Simulation summary

When tetragonal K₂MgSnSe₄ (I4̄2m, tetragonal) is calculated with r²SCAN+rVV10, the volume of the conventional unit cell (16 atoms) is 440.0 Å³. We ran PBE+D3(BJ) on cubic cesium hexabromoselenate (Fm3̄m, cubic) and found that its unit cell volume (36 atoms) is 1252 Å³. We ran r²SCAN+rVV10 on triclinic Sc₅Ru (P1̄, triclinic) and found that its cell volume V is 131.6 Å³ and its number of formula units Z is 1. When orthorhombic Ru₂CuAg (Pmmm, orthorhombic) is calculated with optB88-vdW, the cell volume is 58.31 Å³, the number of atoms in the cell is 4 and the volume per atom is 14.58 Å³. We ran r²SCAN+rVV10 on Ni2SeS (P4/nmm) and found that its unit cell volume is 135.9 Å³ and its number of formula units Z is 2. We ran WC on cubic MgInBi (F4̄3m, cubic) and found that its unit-cell volume (12 atoms) is 351.6 Å³. When trigonal Ba₆CaNi₂W₃O₁₈ (P3̄m1, trigonal) is calculated with r2SCAN, the unit cell volume (30 atoms) is 423.6 Å³. We ran PBE on cubic CaPtSi (P2₁3, cubic) and found that its conventional cell volume is 259.7 Å³ and its number of formula units Z is 4. We ran r²SCAN+rVV10 on cubic Gd₃GaCl₃ (Pm3̄m, cubic) and found that its volume of the conventional unit cell is 180.9 Å³ and its number of atoms in the cell is 7. When Sc3Ru2Si3 (Cmcm) is calculated with PBE, the cell volume V (Z = 4) is 542.7 Å³. When Zr4LiCu (Cmmm) is calculated with PET-OMat-S (machine-learned potential), the volume of the unit cell is 239.2 Å³, the number of formula units Z is 2 and the volume per atom is 19.94 Å³. When orthorhombic ScTiB₄ (Immm, orthorhombic) is calculated with PBE, the volume of the unit cell (Z = 2) is 111.3 Å³.